Simulation summary

[DFT (PBEsol)] epsilon-FeSi (P213): conventional cell volume (Z = 4) = 86.51 Å³
[DFT (PBEsol)] cubic FePdNi₄ (F-43m): conventional cell volume = 276.9 Å³, number of atoms in the cell = 24
[DFT (PBE)] cubic bismuth (Bi) (Im-3m): conventional cell volume = 63.14 Å³, number of atoms in the cell = 2
[DFT (PBEsol)] orthorhombic AgNiO₄ (Amm2): conventional cell volume (Z = 2) = 122.6 Å³